According to G0W0 with the Bethe-Salpeter equation (from r2SCAN), cadmium metaarsenate (CdAs2O6) (P-31m) (remark: estimated for the indirect exciton, with the direct one at 5.08 eV) has a calculated optical energy gap from BSE on top of G0W0 of 4.62 eV.
According to r2SCAN+U, K3PbMn2F9 (P-3m1) has a convex hull distance ΔE_hull of 46 meV atom⁻¹, a crystallographic density D_x of 3.96 g cm⁻³ and a spin-orbit-corrected formation energy per atom of -2.864 eV atom⁻¹.
At the r2SCAN level, Zn2SnGeP4 (I-4) (at 600 K) shows a lattice thermal conductivity along the a axis of 14 W/m-K, a b-axis lattice thermal conductivity of 14 W/m-K and a LTC along the c-axis of 14 W/m-K.
According to r2SCAN, the Mg-Ru-Ga compound Mg4RuGa5 (I4mm) has a L* of 85, a CIELAB red-green coordinate a* of 0.00, a CIELAB b* (+ yellow, − blue) of 0.00 and a C*_ab of 1.
According to r2SCAN, the Mg-Rh-In compound Mg3RhIn (C2/m) has a dip position in the reflection spectrum of 640 nm and a reflectivity at the dip wavelength of 54 %.
According to r2SCAN, the (110) facet of Sc-Ta-Ru compound Sc2TaRu3 (Cmmm) (Sc termination above Ru and Sc and, on the other side, Ru termination above Ta) has an averaged surface energy E_surf of 2.58 J m-2 and an average tensile surface stress (τ_11 + τ_22)/2 of 0.9 N/m.
According to r2SCAN, Ga2SSe2 (Imm2) (under biaxial strain of +1% in the (001) plane) has a calculated E_g of 1.77 eV.
At the r2SCAN+rVV10 level, rhombohedral CuGaO2(01-12) with a cubic MgAl2O4(100) overlayer shows a shortest nearest-neighbor distance across the interface of 1.77 angstrom and an interfacial dipole shift of 0.487 eV.